Task: estimate the DFT (r2SCAN) result for AgBaGaIn2 [I4mm, No. 107].
Answer: real dielectric function ε1(633 nm) -7.1 and optical dielectric constant (imaginary part, 633 nm) 18

Q: What does DFT (r2SCAN) give for AuLuNi4 [F-43m, No. 216]?
A: The real dielectric function ε1(633 nm) is -11 and the optical dielectric constant (imaginary part, 633 nm) is 24.

Q: What does DFT (r2SCAN) give for Ag3La2Y3 [Immm, No. 71]?
A: The real dielectric function ε1(633 nm) is -10 and the optical dielectric constant (imaginary part, 633 nm) is 15.

Task: estimate the DFT (r2SCAN) result for Au6SnZn12 [R-3m, No. 166].
Answer: real dielectric function ε1(633 nm) -25 and optical dielectric constant (imaginary part, 633 nm) 24

Task: estimate the DFT (r2SCAN) result for YFeRh4Ga2 [P4/mmm].
Answer: real dielectric function ε1(633 nm) 8.2 and optical dielectric constant (imaginary part, 633 nm) 24

Q: What does DFT (r2SCAN) give for Au3SrZn [I4mm, No. 107]?
A: The real dielectric function ε1(633 nm) is -12 and the optical dielectric constant (imaginary part, 633 nm) is 17.

Q: What does DFT (r2SCAN) give for Fe2NbZr [Fm-3m, No. 225]?
A: The real dielectric function ε1(633 nm) is 2.4 and the optical dielectric constant (imaginary part, 633 nm) is 29.

Task: estimate the DFT (r2SCAN) result for Al2PdYb [Cmcm, No. 63].
Answer: real dielectric function ε1(633 nm) -4.1 and optical dielectric constant (imaginary part, 633 nm) 14

Task: estimate the DFT (r2SCAN) result for Ti3Nb3Ge2Si [P-62m].
Answer: real dielectric function ε1(633 nm) -5.5 and optical dielectric constant (imaginary part, 633 nm) 32

Task: estimate the DFT (r2SCAN) result for Pd2RuY4 [R-3m, No. 166].
Answer: real dielectric function ε1(633 nm) -2.6 and optical dielectric constant (imaginary part, 633 nm) 11

Q: What does DFT (r2SCAN) give for ScCo4Ru [F-43m]?
A: The real dielectric function ε1(633 nm) is -3.1 and the optical dielectric constant (imaginary part, 633 nm) is 31.

Q: What does DFT (r2SCAN) give for Sr2Ag3AuZn4 [P-4m2]?
A: The real dielectric function ε1(633 nm) is -17 and the optical dielectric constant (imaginary part, 633 nm) is 13.